Simulation summary

- triclinic Hf7ZrO16 (No. 1): r²SCAN NLO coefficient d_powder 3.97 pm/V, largest nonlinear optical coefficient d with fundamental and second harmonic polarised in the same direction 7.15 pm/V, Miller's ratio 0.076 pm/V
- Pnma SrZrO3 (010)/Fm-3m CaSe (100) interface: r2SCAN+rVV10 W_sep 1.44 J/m², shortest interatomic distance across the interface 2.46 Å, interfacial dipole energy -0.926 eV
- hexagonal calcium difluoride (No. 189): r²SCAN B_0 98 GPa; vs measured: CaF2 (phase not stated): bulk modulus = 90 GPa (300 K, cubic, from single-crystal elastic constants)
- KPb2LaSe4 (P2/m): HSE theoretical smallest direct band-gap energy E_g,dir 1.85 eV, theoretical SOC-corrected band gap 1.34 eV, theoretical smallest direct gap including spin–orbit coupling (SOC) 1.34 eV
- triclinic TlCu2HfBr8 (No. 2): r2SCAN+rVV10 shifted to the HSE06 gap theoretical excess of the optical onset over the energy gap 0.08 eV, optical absorption edge at 10 μm⁻¹ (direct transitions only) 1.03 eV, direct optical absorption coefficient α at λ = 589 nm 2.3 per μm, photovoltaic efficiency limit of a 0.5 μm film from direct optical transitions 25.3 %
- Fd-3m MgAl2O4 (110)/Pnma CaZrO3 (001) interface: r2SCAN+rVV10 shortest interatomic distance across the interface 1.78 Å, interfacial dipole energy 0.555 eV
- monoclinic La2Ir2Si2C (No. 12): r²SCAN B_0 109 GPa
- monoclinic Pb3ZrTi2O12 (No. 13): r2SCAN+rVV10 B_0 154 GPa
- trigonal Ag2GaAlO4 (No. 164), H_{i} center: r2SCAN with HSE06 band edges (remark: further charges may be stable) ZPL for capture of a valence-band hole (initial charge state -1) 2.25 eV, relaxation energy for hole capture in charge state -1 0.35 eV, avg. phonon energy (h⁺ capture at q = -1) 72 meV, lower bound on the Huang–Rhys factor S for hole capture in charge state -1 4.8, classical barrier for nonradiative hole capture in charge state -1 2.59 eV, peak emission energy E_em for hole capture at charge -1 (if radiative) 1.90 eV
- tetragonal AgCuIn2S4 (No. 121), Vac_{In} center: HSE transition level ε(+1/0) measured from the VBM 0.26 eV, transition level ε(+1/0) measured down from the CBM 0.82 eV
- α-Y2TiO5, 600 K: r²SCAN κ_ph 4.2 W/(m·K), isotope-pure lattice thermal conductivity (LTC) 4.2 W/(m·K), lattice contribution to the thermal conductivity with 100 nm grains 3.1 W/(m·K), phonon thermal diffusivity 1.4 mm²/s, constant-volume volumetric heat capacity ρc_v 2.87 MJ/(m³ K), anharmonic phonon linewidth as a percentage of phonon frequency (weighted by heat capacity) 4.4
- tetragonal VNi6Al (No. 123): r²SCAN volume per atom 10.9 Å^3/atom
- monoclinic CsCoCrF6 (No. 12): r2SCAN+U shifted to the HSE06 gap index of refraction at 589 nm for light polarized 6° from the c-axis 1.54, refractive index (589 nm, nearly ⊥ bc plane) 1.56, index of refraction along b at a wavelength of 589 nm 1.56
- amorphous 44.2In2O3-22.5Ga2O3-33.3ZnO (mol%): r²SCAN (remark: a learned potential made the glass) static relative permittivity 14.835
- tetragonal Cs2CaAt2Cl2 (No. 139): r2SCAN+rVV10 shifted to the HSE06 gap optical absorption edge at 1 μm⁻¹ (direct transitions only) 4.66 eV, theoretical excess of the optical onset over the energy gap 0.04 eV, optical absorption edge at 10 μm⁻¹ (direct transitions only) 5.13 eV, direct optical absorption coefficient α at λ = 589 nm 0.00 per μm, photovoltaic efficiency limit of a 0.5 μm film from direct optical transitions 0.0 %
- α-lanthanum metaborate, Ge_{B} center, 8f position, fractional coordinates 0.23, 0.43, 0.08, synthesis conditions most favouring the defect: r2SCAN with HSE06 band edges defect formation energy at the valence band maximum (q = 0) 2.37 eV, defect formation energy at the valence band maximum (q = -1) 5.13 eV, defect formation energy at the valence band maximum (q = -2) 11.54 eV, defect formation energy at the valence band maximum (q = -3) 17.46 eV